Simulation summary

r²SCAN predicts that BaCuAs2 in Fmm2 has a conventional cell volume (Z = 8) of 779.5 Å³.
r²SCAN predicts that Ti3Au2C2 in R-3m has a unit-cell volume (hexagonal axes) of 564.1 Å³ and a number of formula units Z of 6.
SevenNet-0 (machine-learned potential) predicts that InAlPAs in R3m has a cell volume V (hexagonal axes, 12 atoms) of 299.1 Å³.
r2SCAN+rVV10 predicts that CdAl4P4Se in Cm has a unit cell volume (Z = 2) of 432.4 Å³.